Calculated properties

With DFT-PBEsol, we obtain for CaPd2P4 (I4/mmm) a minimum optical phonon frequency ω_min at the Γ point (imaginary modes negative) of 63.47 1/cm.
With DFT-r2SCAN, we obtain for Ga6AlAs7 (R3m) a minimum optical phonon frequency ω_min at the Γ point (imaginary modes negative) of 36.33 1/cm, an average lattice thermal conductivity at 300 K of 33.33 W/(m·K), a phonon thermal conductivity perpendicular to the c-axis at 300 K of 36.74 W/(m·K), a c-axis lattice thermal conductivity at 300 K of 26.52 W/(m·K) and a direction-averaged lattice contribution to the thermal conductivity at 300 K with every element isotopically pure of 33.99 W/(m·K).
With DFT-PBEsol, we obtain for Zr2Pt2GeSi (R3m) a minimum optical phonon frequency ω_min at the Γ point (imaginary modes negative) of 82.44 1/cm, an orientationally averaged electronic relative permittivity εr,∞ of 16.67 and a directionally averaged long-wavelength refractive index of 4.082.
Calculations on A15 Mo3Ir (5 GPa) with DFT-HSE06 yield a minimum optical phonon frequency ω_min at the Γ point (imaginary modes negative) of 82.83 1/cm.
Calculations on Zr2In2N (R-3m) with DFT-PBEsol yield a minimum optical phonon frequency ω_min at the Γ point (imaginary modes negative) of 53.04 1/cm.
Calculations on Li3PSe4 (Pmn2_1) with DFT-PBEsol yield a minimum optical phonon frequency ω_min at the Γ point (imaginary modes negative) of 34.85 1/cm, an orientationally averaged electronic relative permittivity εr,∞ of 5.223 and a directionally averaged long-wavelength refractive index of 2.285.
With HSEsol, we obtain for Hf2PdSi2 (Immm) (3 GPa) a minimum optical phonon frequency ω_min at the Γ point (imaginary modes negative) of 126.6 1/cm.
Calculations on Gd2Co2Si5Ge (Amm2) with PET-OMat-S (machine-learned potential) yield a minimum optical phonon frequency ω_min at the Γ point (imaginary modes negative) of 94.75 1/cm.
Calculations on SrCuO2 (Cmcm) (at 5 GPa) with DFT-r2SCAN yield a minimum optical phonon frequency ω_min at the Γ point (imaginary modes negative) of 75.93 1/cm.
With DFT-PBEsol, we obtain for PbHOBr (P6_3mc) a minimum optical phonon frequency ω_min at the Γ point (imaginary modes negative) of 27.69 1/cm.
Calculations on Cu2RhI6 (R-3) with rVV10 yield a minimum optical phonon frequency ω_min at the Γ point (imaginary modes negative) of 36.07 1/cm.
With PET-OMAD-S (machine-learned potential), we obtain for Sr3Ga4 (Immm) a minimum optical phonon frequency ω_min at the Γ point (imaginary modes negative) of 57.93 1/cm.
Calculations on Sc2Se3 (R-3c) with DFT-HSE06 yield a minimum optical phonon frequency ω_min at the Γ point (imaginary modes negative) of 82.74 1/cm.
With DFT-r2SCAN, we obtain for Lu2ScInO (P4/mmm) (cell parameters taken from Y2ScInO) a minimum optical phonon frequency ω_min at the Γ point (imaginary modes negative) of 98.54 1/cm.
Calculations on In2S (P-3m1) with PET-OMAD-S (machine-learned potential) yield a minimum optical phonon frequency ω_min at the Γ point (imaginary modes negative) of 85.42 1/cm.
Calculations on SbNO (Cc) (+0.5% isotropic strain within the (001) plane) with rev-vdW-DF2 (remark: doubtful: it relaxed to a cell whose proportions differ from the given one's by over 8%) yield a minimum optical phonon frequency ω_min at the Γ point (imaginary modes negative) of 154.5 1/cm.
Calculations on KMgCuS2 (P2/c) with DFT-r2SCAN yield a minimum optical phonon frequency ω_min at the Γ point (imaginary modes negative) of 14.55 1/cm.
With DFT-HSE06, we obtain for K3H2F (Immm) (1.5 GPa) a minimum optical phonon frequency ω_min at the Γ point (imaginary modes negative) of 102.6 1/cm.
With MACE-MPA-0 (machine-learned potential), we obtain for Pb2FeTaO6 (P4/mmm) (remark: not the ground state) a minimum optical phonon frequency ω_min at the Γ point (imaginary modes negative) of -110.0 1/cm.
With DFT-PBEsol, we obtain for In2GaAlAs3P (Cm) a minimum optical phonon frequency ω_min at the Γ point (imaginary modes negative) of 48.52 1/cm.
With DFT-r2SCAN, we obtain for BaCu2GeS4 (P3_121) (+0.8% isotropic strain within the (0001) plane) a minimum optical phonon frequency ω_min at the Γ point (imaginary modes negative) of 48.01 1/cm, an orientationally averaged electronic relative permittivity εr,∞ of 7.037 and a directionally averaged long-wavelength refractive index of 2.653.
With HSE06+D3(BJ), we obtain for Sc3VO4Br4 (Fmm2) (1.5 GPa) a minimum optical phonon frequency ω_min at the Γ point (imaginary modes negative) of 56.06 1/cm.
With DFT-r2SCAN, we obtain for Mg3Sn3S2Se4 (P-3m1) a minimum optical phonon frequency ω_min at the Γ point (imaginary modes negative) of 41.89 1/cm.
Calculations on Sr2GeSiN4 (I-4) (on the lattice of Ca2GeSiN4) with DFT-r2SCAN yield a minimum optical phonon frequency ω_min at the Γ point (imaginary modes negative) of 152.7 1/cm, an orientationally averaged electronic relative permittivity εr,∞ of 4.903, a directionally averaged long-wavelength refractive index of 2.214 and a refractive index difference ne − no of -0.086.
With DFT-r2SCAN, we obtain for WRu2Zn (Fm-3m) (7.5 GPa) a minimum optical phonon frequency ω_min at the Γ point (imaginary modes negative) of 151.3 1/cm.
Calculations on Zr3Sn2S5Se5 (P3m1) with r2SCAN+D3(BJ) yield a minimum optical phonon frequency ω_min at the Γ point (imaginary modes negative) of 14.04 1/cm.
With PET-OMAD-S (machine-learned potential), we obtain for ordered Pt3Si0.5Ge1.5 (C2/m) a minimum optical phonon frequency ω_min at the Γ point (imaginary modes negative) of 51.32 1/cm.
With DFT-r2SCAN, we obtain for BaSr3Ni4Si4 (I4mm) (4 GPa) a minimum optical phonon frequency ω_min at the Γ point (imaginary modes negative) of 86.48 1/cm.
With DFT-PBEsol, we obtain for Zr4ZnSn (I422) a minimum optical phonon frequency ω_min at the Γ point (imaginary modes negative) of 73.02 1/cm, a 300 K lattice-scattering resistivity in the basal plane of 88.37 uOhm cm, a phonon contribution to the c-axis resistivity at 300 K of 36.30 uOhm cm, a λe-ph of 0.490 and an electronic mean free path ℓ at 300 K of 2.834 nm.
Calculations on Rb2SnCl6 (R-3) with DFT-PBEsol yield a minimum optical phonon frequency ω_min at the Γ point (imaginary modes negative) of 18.72 1/cm, an orientationally averaged electronic relative permittivity εr,∞ of 2.962 and a directionally averaged long-wavelength refractive index of 1.721. Measurements on Rb2SnCl6 (Fm-3m) find a refractive index of 1.658 (at 589 nm).
With DFT-PBEsol, we obtain for SnGe2Si2 (R3m) a minimum optical phonon frequency ω_min at the Γ point (imaginary modes negative) of 42.67 1/cm, an average lattice thermal conductivity at 300 K of 34.49 W/(m·K), a phonon thermal conductivity perpendicular to the c-axis at 300 K of 39.00 W/(m·K), a c-axis lattice thermal conductivity at 300 K of 25.48 W/(m·K) and a direction-averaged lattice contribution to the thermal conductivity at 300 K with every element isotopically pure of 40.58 W/(m·K).
With DFT-HSE06, we obtain for Ni2InSn (P6_3/mmc) a minimum optical phonon frequency ω_min at the Γ point (imaginary modes negative) of 68.44 1/cm.